Simulation summary

Formula & Space group & System & Theory & Remark & Harmonic average of the effective mass of holes over crystal directions [m0] \\
\hline
NaNbN2 & R-3m & - & DFT (LDA) & - & 0.312 \\
Y$_3$In$_4$N$_7$ & No. 12 & keeping the Y$_3$Sc$_4$N$_7$ lattice & DFT (r2SCAN) & doubtful & 0.662 \\